{"formula": "CdPd2Sm2", "sg": "P4/mbm", "xc": "r2SCAN meta-GGA", "width of hyperbolic range [eV]": 0.00, "mean interband ε2 from 800 to 2500 nm": 41}
{"formula": "In2TeS4", "sg": "I4/m", "xc": "HSE06 with spin-orbit coupling where it matters, at 300 K", "density-of-states mass of the holes in HSE06 [mₑ]": 5.70, "density-of-states mass of the electrons in HSE06 [mₑ]": 0.82}
{"formula": "TaZn", "sg": "P4/mmm", "xc": "r2SCAN meta-GGA", "shear modulus [GPa]": 54.5, "Young's modulus [GPa]": 147, "Poisson ratio": 0.35, "density [g/cm³]": 12.8, "hydrostatic bulk modulus [GPa]": 158, "universal anisotropy index": 3.2}
{"formula": "MgCd2Be2Te5", "sg": "I-4m2", "xc": "r2SCAN meta-GGA", "energy of formation [eV per atom]": -0.57}